First-principles data

Ba3ZnSb2O9 in P6_3/mmc, #194, hole transport; HSE06 with spin–orbit coupling; thermopower at 300 K for a doping level of 1e+18 cm⁻³ 729 uV/K; thermopower at 300 K for a doping level of 1e+19 cm⁻³ 531 uV/K; thermopower at 300 K for a doping level of 1e+20 cm⁻³ 335 uV/K; thermopower at 300 K for a doping level of 1e+21 cm⁻³ 145 uV/K
Cs2HgO2 in I4/mmm, holes; r2SCAN with spin–orbit coupling; thermopower at 300 K for a doping level of 1e+18 cm⁻³ 706 uV/K; thermopower at 300 K for a doping level of 1e+19 cm⁻³ 508 uV/K; thermopower at 300 K for a doping level of 1e+20 cm⁻³ 313 uV/K; thermopower at 300 K for a doping level of 1e+21 cm⁻³ 139 uV/K
Ca2ZnSbN in P4/mmm, #123, conduction-band electrons; HSE06 with spin–orbit coupling; thermopower at 300 K for a doping level of 1e+18 cm⁻³ 15 uV/K; thermopower at 300 K for a doping level of 1e+19 cm⁻³ 15 uV/K; thermopower at 300 K for a doping level of 1e+20 cm⁻³ 15 uV/K; thermopower at 300 K for a doping level of 1e+21 cm⁻³ -22 uV/K
Mg2Cd2Te3Se in C2, holes; HSE06 with spin–orbit coupling; thermopower at 300 K for a doping level of 1e+18 cm⁻³ 483 uV/K; thermopower at 300 K for a doping level of 1e+19 cm⁻³ 294 uV/K; thermopower at 300 K for a doping level of 1e+20 cm⁻³ 142 uV/K; thermopower at 300 K for a doping level of 1e+21 cm⁻³ 45 uV/K
half-Heusler lithium zinc arsenide in F-43m, #216, conduction-band electrons; HSE06 with spin–orbit coupling; thermopower at 300 K for a doping level of 1e+18 cm⁻³ -377 uV/K; thermopower at 300 K for a doping level of 1e+19 cm⁻³ -218 uV/K; thermopower at 300 K for a doping level of 1e+20 cm⁻³ -87 uV/K
strontium trisulfide in P-42_1m, #113, conduction-band electrons; HSE06 with spin–orbit coupling; thermopower at 300 K for a doping level of 1e+18 cm⁻³ -502 uV/K; thermopower at 300 K for a doping level of 1e+19 cm⁻³ -307 uV/K; thermopower at 300 K for a doping level of 1e+20 cm⁻³ -137 uV/K; thermopower at 300 K for a doping level of 1e+21 cm⁻³ -65 uV/K
CaAgScF6 in P4_2nm, #102, hole transport; r2SCAN with spin–orbit coupling (remark: The holes are so heavy that they may hop rather than move in bands, which the calculation assumes); thermopower at 300 K for a doping level of 1e+18 cm⁻³ 815 uV/K; thermopower at 300 K for a doping level of 1e+19 cm⁻³ 616 uV/K; thermopower at 300 K for a doping level of 1e+20 cm⁻³ 417 uV/K; thermopower at 300 K for a doping level of 1e+21 cm⁻³ 213 uV/K
AgScP2Se6 in P-31c, #163, conduction-band electrons; HSE06 with spin–orbit coupling; thermopower at 300 K for a doping level of 1e+18 cm⁻³ -684 uV/K; thermopower at 300 K for a doping level of 1e+19 cm⁻³ -486 uV/K; thermopower at 300 K for a doping level of 1e+20 cm⁻³ -286 uV/K; thermopower at 300 K for a doping level of 1e+21 cm⁻³ -97 uV/K
Ag3HfF7 in Cm, #8, conduction-band electrons; r2SCAN with spin–orbit coupling; thermopower at 300 K for a doping level of 1e+18 cm⁻³ -441 uV/K; thermopower at 300 K for a doping level of 1e+19 cm⁻³ -247 uV/K; thermopower at 300 K for a doping level of 1e+20 cm⁻³ -88 uV/K; thermopower at 300 K for a doping level of 1e+21 cm⁻³ -21 uV/K
BiGaSe3 in Ama2, holes; r2SCAN with spin–orbit coupling (remark: The undoped crystal's own electrons and holes change the coefficient by 10 μV/K or more up to 10¹⁸ per cm³ at 900 K, and the second set's often at heavier doping and lower temperature too. Those values hang on the gap, and on giving electrons and holes the same relaxation time. r2SCAN usually makes a gap too narrow. HSE06 gives these bands a gap of 1.48 eV); thermopower at 300 K for a doping level of 1e+18 cm⁻³ 579 uV/K; thermopower at 300 K for a doping level of 1e+19 cm⁻³ 384 uV/K; thermopower at 300 K for a doping level of 1e+20 cm⁻³ 213 uV/K; thermopower at 300 K for a doping level of 1e+21 cm⁻³ 78 uV/K
BiInS3 in P2_1/m, #11, hole transport; HSE06 with spin–orbit coupling; thermopower at 300 K for a doping level of 1e+18 cm⁻³ 658 uV/K; thermopower at 300 K for a doping level of 1e+19 cm⁻³ 460 uV/K; thermopower at 300 K for a doping level of 1e+20 cm⁻³ 263 uV/K; thermopower at 300 K for a doping level of 1e+21 cm⁻³ 83 uV/K
Ca2TiO4 in I4/mmm, #139, conduction-band electrons; HSE06 with spin–orbit coupling; thermopower at 300 K for a doping level of 1e+18 cm⁻³ -540 uV/K; thermopower at 300 K for a doping level of 1e+19 cm⁻³ -342 uV/K; thermopower at 300 K for a doping level of 1e+20 cm⁻³ -147 uV/K; thermopower at 300 K for a doping level of 1e+21 cm⁻³ -21 uV/K
LaHO in P4/nmm, electrons; r2SCAN with spin–orbit coupling; thermopower at 300 K for a doping level of 1e+18 cm⁻³ -442 uV/K; thermopower at 300 K for a doping level of 1e+19 cm⁻³ -249 uV/K; thermopower at 300 K for a doping level of 1e+20 cm⁻³ -91 uV/K; thermopower at 300 K for a doping level of 1e+21 cm⁻³ -44 uV/K
pekovite (SrSi2B2O8), hole transport; r2SCAN with spin–orbit coupling (remark: The holes are so heavy that they may hop rather than move in bands, which the calculation assumes); thermopower at 300 K for a doping level of 1e+18 cm⁻³ 809 uV/K; thermopower at 300 K for a doping level of 1e+19 cm⁻³ 611 uV/K; thermopower at 300 K for a doping level of 1e+20 cm⁻³ 412 uV/K; thermopower at 300 K for a doping level of 1e+21 cm⁻³ 213 uV/K
NaSr3BiO6 in R-3c, #167, hole transport; r2SCAN with spin–orbit coupling; thermopower at 300 K for a doping level of 1e+18 cm⁻³ 722 uV/K; thermopower at 300 K for a doping level of 1e+19 cm⁻³ 523 uV/K; thermopower at 300 K for a doping level of 1e+20 cm⁻³ 327 uV/K; thermopower at 300 K for a doping level of 1e+21 cm⁻³ 146 uV/K
CsYMo2O8 in P2/c, #13, conduction-band electrons; HSE06 with spin–orbit coupling; thermopower at 300 K for a doping level of 1e+18 cm⁻³ -641 uV/K; thermopower at 300 K for a doping level of 1e+19 cm⁻³ -443 uV/K; thermopower at 300 K for a doping level of 1e+20 cm⁻³ -249 uV/K; thermopower at 300 K for a doping level of 1e+21 cm⁻³ -92 uV/K